With SCAN, we obtain for Mn2OS (space group #166) a magnetic moment of 0.00 μB/formula unit.

With DFT-HSE06, we obtain for Ag2InBSe4 (space group I-4) a total magnetic moment of 0.00 μB per formula unit.

Calculations on CsGdO2 (space group #194) with DFT-r2SCAN yield a net magnetic moment per f.u. of 0.00 μ_B.

With DFT-r2SCAN, we obtain for TlReO4 (space group #198) a net magnetic moment per f.u. of 0.00 μ_B.

Calculations on Bi3ScO6 (space group #206) with DFT-r2SCAN yield a total spin moment per formula unit of 0.00 μB.

Calculations on MgCoGeO4 (space group #74) with DFT-PBEsol yield a net moment per formula unit of 0.00 μB.

With DFT-r2SCAN, we obtain for MgAu2O4 (space group #141) a net moment of 0.00 μB/formula unit.

Calculations on VZn8 (space group #139) with MS-B86bl (remark: other calculations of this phase find no net moment) yield a total magnetic moment per formula unit of 1.75 μB.

With rev-vdW-DF2, we obtain for MnCoNi4 (space group #25) (remark: another spin order may be lower) a net moment of 7.21 μB/formula unit.

Calculations on Sm2O2Se (space group #164) with DFT-PBE (remark: 4f moments left out) yield a net moment per formula unit of 0.00 μB.

With DFT-r2SCAN, we obtain for Sc3Zr7C9 (space group #1) a net moment of 0.99 μB/formula unit.

With DFT-r2SCAN, we obtain for Mg3Cd2N (space group #164) a net magnetic moment of 0.00 μB per formula unit.

Calculations on As4S3 (space group #11) with r²SCAN+rVV10 yield a M_tot of 0.00 μB per formula unit.

Calculations on FeP2O6 (space group #121) with r²SCAN+U yield a total magnetic moment per formula unit of 0.00 μB.

With DFT-r2SCAN, we obtain for LaRu2Si2 (space group #139) a total magnetic moment of 0.00 μB/formula unit.

Calculations on MoMnO4 (space group #65) with DFT-r2SCAN yield a magnetic moment of 4.34 μB per formula unit.